Calculations on YAl<sub>7</sub>N<sub>8</sub> [Cm] with DFT-r2SCAN yield an elastic constant (C44) of 89.1 GPa, an elastic constant (C55) of 93.5 GPa, an elastic constant (C66) of 93.6 GPa, an elastic constant (C15) of -2.2 GPa, an elastic constant (C25) of 13.2 GPa and an elastic constant (C35) of 4.5 GPa. Calculations on PdIrF<sub>6</sub> [R-3] with DFT-r2SCAN yield an elastic constant (C11) of 57.7 GPa, an elastic constant (C12) of 16.3 GPa, an elastic constant (C13) of 35.3 GPa, an elastic constant (C33) of 73.4 GPa, an elastic constant (C44) of 36.2 GPa and an elastic constant (C14) of -16.7 GPa. With DFT-r2SCAN, we obtain for Ba<sub>2</sub>Cu(BO<sub>3</sub>)<sub>2</sub> [C2/m] an elastic constant (C46) of -5.7 GPa. Calculations on SrMnZnP [P4/nmm] with r2SCAN+rVV10 yield an elastic constant (C11) of 99.1 GPa, an elastic constant (C12) of 21.5 GPa, an elastic constant (C13) of 23.6 GPa, an elastic constant (C33) of 89.8 GPa, an elastic constant (C44) of 6.6 GPa and an elastic constant (C66) of 27.5 GPa.